- FrInPb [P4/nmm]: r2SCAN ΔH<sub>f</sub> -0.28 eV/atom
- Ag<sub>5</sub>IO<sub>6</sub> [R-3c]: rev-vdW-DF2 ΔH<sub>f</sub> -0.24 eV/atom
- Ca3Ag2Br8 [C2/m]: r²SCAN+rVV10 ΔH<sub>f</sub> -1.70 eV/atom
- C<sub>28</sub>H<sub>36</sub>N<sub>2</sub>O<sub>4</sub>S<sub>2</sub> [P-1]: r²SCAN+rVV10 ΔH<sub>f</sub> -0.20 eV/atom
- Dy<sub>2</sub>O<sub>2</sub>(CO<sub>3</sub>) [Cmcm]: HSE06 ΔH<sub>f</sub> -2.95 eV/atom
- MgInGa<sub>6</sub> [P4/mmm]: r2SCAN ΔH<sub>f</sub> 0.06 eV/atom
- Ti<sub>6</sub>ZnSn [Pm-3]: HSE06 ΔH<sub>f</sub> -0.16 eV/atom
- PbLa<sub>2</sub>O<sub>4</sub> [Cmcm]: HSE06 ΔH<sub>f</sub> -2.73 eV/atom
- Bi<sub>3</sub>Sb [R3m]: r²SCAN+rVV10 ΔH<sub>f</sub> 0.00 eV/atom
- C<sub>6</sub>H<sub>10</sub>N<sub>4</sub>O<sub>4</sub> [P-1]: r²SCAN+rVV10 ΔH<sub>f</sub> -0.36 eV/atom
- IrMoO<sub>5</sub> [Cmc2<sub>1</sub>]: r²SCAN+rVV10 ΔH<sub>f</sub> -1.49 eV/atom
- VNi8B2 [C2/m]: r2SCAN ΔH<sub>f</sub> -0.19 eV/atom
- Re<sub>3</sub>FeB<sub>4</sub> [Pm]: BEEF-vdW (remark: doubtful) ΔH<sub>f</sub> -0.19 eV/atom
- ZnAlAsS [R3m]: LDA (remark: doubtful: it includes the strain energy of another functional's geometry) ΔH<sub>f</sub> -0.67 eV/atom
- Ni<sub>2</sub>Te<sub>4</sub>I [C2]: r²SCAN+rVV10 ΔH<sub>f</sub> -0.17 eV/atom
- La<sub>2</sub>Mg<sub>16</sub>In [R3m]: r2SCAN ΔH<sub>f</sub> -0.13 eV/atom
- Y4Ni3FeO12 [P-1]: r²SCAN+U ΔH<sub>f</sub> -2.60 eV/atom
- ordered Ti<sub>1.5</sub>Zr<sub>0.5</sub>BiP [P-3m1], ordering with P3m1 symmetry, 4% of pairs unlike: r²SCAN+SOC (remark: doubtful: it includes the strain energy of another functional's geometry) ΔH<sub>f</sub> -0.90 eV/atom
- MgHfIrZn [F-43m]: MS2 ΔH<sub>f</sub> -0.44 eV/atom
- ScGaN2 [P4/nmm]: vdW-DF (remark: doubtful: it includes the strain energy of another functional's geometry) ΔH<sub>f</sub> -1.11 eV/atom
- Sr<sub>6</sub>As<sub>3</sub>O [Cmc2<sub>1</sub>]: r²SCAN+rVV10 ΔH<sub>f</sub> -1.55 eV/atom
- NaGe<sub>3</sub>P<sub>3</sub> [Pmc2<sub>1</sub>]: r²SCANh ΔH<sub>f</sub> -0.22 eV/atom
- MgTiIrPt [I-4m2]: RPA@r²SCAN ΔH<sub>f</sub> -0.82 eV/atom
- CsTlSe [C2/m]: rMS-RPBEl ΔH<sub>f</sub> -0.75 eV/atom
- Li<sub>3</sub>AsSe<sub>4</sub> [I-42m]: r²SCAN+rVV10 ΔH<sub>f</sub> -0.82 eV/atom
- Sc<sub>3</sub>MoMn<sub>8</sub> [P1]: r2SCAN ΔH<sub>f</sub> -0.05 eV/atom
- Sr<sub>2</sub>IrIn [Amm2]: r2SCAN ΔH<sub>f</sub> -0.33 eV/atom
- AgNi<sub>2</sub>SbTe<sub>4</sub> [I-42m]: r2SCAN ΔH<sub>f</sub> -0.04 eV/atom
- K<sub>4</sub>InIBr<sub>4</sub> [I4/m]: PET-MAD-S 1.6+D3(BJ) (machine-learned potential) ΔH<sub>f</sub> -1.84 eV/atom
- CaGa2Br8 [C2/m]: r²SCAN+rVV10 ΔH<sub>f</sub> -1.30 eV/atom
- CaRh2Al [P4/mmm]: r2SCAN ΔH<sub>f</sub> -0.68 eV/atom
- Rb<sub>3</sub>ThU<sub>2</sub>O<sub>9</sub> [P3m1]: r²SCAN+U ΔH<sub>f</sub> -3.17 eV/atom